Calculated properties

| Crystal | Symmetry | Functional | Result |
|---|---|---|---|
| orthorhombic IrScH3 | No. 63 | r2SCAN meta-GGA | energy above hull (E_hull) 0.0 meV per atom; crystal binding energy relative to isolated atoms 4.28 eV per atom; density of states at the Fermi level 0.10 per eV per atom; band value of the electronic specific heat coefficient 1.20 mJ/(mol K²); volumetric mass density 9.02 g/cc; formation energy per atom including spin-orbit coupling -0.645 eV per atom |
| tetragonal Ga3Ir4MgSr2 | No. 115 | r2SCAN meta-GGA | energy above hull (E_hull) 41 meV per atom; crystal binding energy relative to isolated atoms 4.79 eV per atom; density of states at the Fermi level 0.29 per eV per atom; band value of the electronic specific heat coefficient 6.9 mJ/(mol K²); volumetric mass density 10.16 g/cc; formation energy per atom including spin-orbit coupling -0.533 eV per atom |
| orthorhombic Ga4IrNiSc2 | No. 38 | r2SCAN meta-GGA | energy above hull (E_hull) 16 meV per atom; crystal binding energy relative to isolated atoms 4.64 eV per atom; density of states at the Fermi level 0.50 per eV per atom; band value of the electronic specific heat coefficient 9.44 mJ/(mol K²); volumetric mass density 8.01 g/cc; formation energy per atom including spin-orbit coupling -0.736 eV per atom |
| monoclinic Nb2TaSc3C6 | No. 12 | r2SCAN meta-GGA | energy above hull (E_hull) 1 meV per atom; crystal binding energy relative to isolated atoms 7.32 eV per atom; density of states at the Fermi level 0.13 per eV per atom; band value of the electronic specific heat coefficient 3.6 mJ/(mol K²); volumetric mass density 6.76 g/cc; formation energy per atom including spin-orbit coupling -0.773 eV per atom |
| orthorhombic Ga2In2Pd3 | No. 71 | r2SCAN meta-GGA | energy above hull (E_hull) 82 meV per atom; crystal binding energy relative to isolated atoms 3.76 eV per atom; density of states at the Fermi level 0.31 per eV per atom; band value of the electronic specific heat coefficient 5.04 mJ/(mol K²); volumetric mass density 9.25 g/cc |
| rhombohedral Ag4Mg2LaCa | No. 166 | r2SCAN meta-GGA | energy above hull (E_hull) 48 meV per atom; crystal binding energy relative to isolated atoms 2.84 eV per atom; density of states at the Fermi level 0.53 per eV per atom; band value of the electronic specific heat coefficient 10.00 mJ/(mol K²); volumetric mass density 6.02 g/cc |
| orthorhombic Ga2AgMgBa | No. 44 | r2SCAN meta-GGA | energy above hull (E_hull) 66 meV per atom; crystal binding energy relative to isolated atoms 2.82 eV per atom; density of states at the Fermi level 0.50 per eV per atom; band value of the electronic specific heat coefficient 5.85 mJ/(mol K²); volumetric mass density 5.63 g/cc |
| hexagonal Rh3Mg2La3 | No. 193 | r2SCAN meta-GGA | energy above hull (E_hull) 69 meV per atom; crystal binding energy relative to isolated atoms 4.54 eV per atom; density of states at the Fermi level 0.58 per eV per atom; band value of the electronic specific heat coefficient 10.88 mJ/(mol K²); volumetric mass density 7.08 g/cc |
| Ag4SnBi | F-43m | r2SCAN meta-GGA | energy above hull (E_hull) 108 meV per atom; crystal binding energy relative to isolated atoms 2.73 eV per atom; density of states at the Fermi level 0.32 per eV per atom; band value of the electronic specific heat coefficient 4.56 mJ/(mol K²); volumetric mass density 9.95 g/cc; formation energy per atom including spin-orbit coupling 0.123 eV per atom |
| cubic InRhRuZr | No. 216 | r2SCAN meta-GGA | energy above hull (E_hull) 0.0 meV per atom; crystal binding energy relative to isolated atoms 5.67 eV per atom; density of states at the Fermi level 0.09 per eV per atom; band value of the electronic specific heat coefficient 0.88 mJ/(mol K²); volumetric mass density 10.15 g/cc |
| monoclinic Zn4CuPt2 | No. 14 | r2SCAN meta-GGA | energy above hull (E_hull) 104 meV per atom; crystal binding energy relative to isolated atoms 3.37 eV per atom; density of states at the Fermi level 0.25 per eV per atom; band value of the electronic specific heat coefficient 4.20 mJ/(mol K²); volumetric mass density 11.12 g/cc; formation energy per atom including spin-orbit coupling -0.327 eV per atom |
| Ta4MnFe3 | P4/mmm | r2SCAN meta-GGA | energy above hull (E_hull) 35 meV per atom; crystal binding energy relative to isolated atoms 6.20 eV per atom; density of states at the Fermi level 0.53 per eV per atom; band value of the electronic specific heat coefficient 10.00 mJ/(mol K²); volumetric mass density 13.74 g/cc; formation energy per atom including spin-orbit coupling -0.081 eV per atom |
| Sr2CaReO6 | P21/c | r2SCAN meta-GGA | energy above hull (E_hull) 0.0 meV per atom; crystal binding energy relative to isolated atoms 5.78 eV per atom; density of states at the Fermi level 0.12 per eV per atom; band value of the electronic specific heat coefficient 2.8 mJ/(mol K²); volumetric mass density 6.01 g/cc; formation energy per atom including spin-orbit coupling -2.754 eV per atom |
| monoclinic NbIr3Rb2O12 | No. 5 | r2SCAN meta-GGA | energy above hull (E_hull) 22 meV per atom; crystal binding energy relative to isolated atoms 4.93 eV per atom; density of states at the Fermi level 0.23 per eV per atom; band value of the electronic specific heat coefficient 9.9 mJ/(mol K²); volumetric mass density 6.45 g/cc; formation energy per atom including spin-orbit coupling -1.422 eV per atom |
| orthorhombic CoFeNb | No. 74 | r2SCAN meta-GGA | energy above hull (E_hull) 93 meV per atom; crystal binding energy relative to isolated atoms 5.33 eV per atom; density of states at the Fermi level 0.82 per eV per atom; band value of the electronic specific heat coefficient 5.79 mJ/(mol K²); volumetric mass density 8.54 g/cc |
| orthorhombic BiSnAg2 | No. 57 | r2SCAN+rVV10 | energy above hull (E_hull) 97 meV per atom; crystal binding energy relative to isolated atoms 2.99 eV per atom; density of states at the Fermi level 0.35 per eV per atom; band value of the electronic specific heat coefficient 3.28 mJ/(mol K²); volumetric mass density 9.43 g/cc; formation energy per atom including spin-orbit coupling 0.102 eV per atom |